According to r2SCAN+U, orthorhombic Yb₂NiH in #63 has an energy of the trivalent state above the divalent one of 0.18 eV per ion and a shrinkage in volume from the divalent to the trivalent state of 11.0 %.
According to DFT-r2SCAN, monoclinic NiIr₃Si₂ in #11 has a formation energy of -0.52 eV/atom.
At the DFT-PBE level, trigonal LaBiSc₂O₆ in #156 (constrained to the LaYSc₂O₆ lattice) shows a calculated band gap of 2.01 eV.
According to DFT-r2SCAN, tetragonal LuRh₂In₂ in #139 has a calculated band gap of 0.00 eV.